revTPSS predicts that Ta3Nb3PN5 in C2 (remark: doubtful: it includes the strain energy of another functional's geometry) has an energy of mixing from TaNbP2 and TaNbN2 in the C2 structure of 163.9 meV/atom.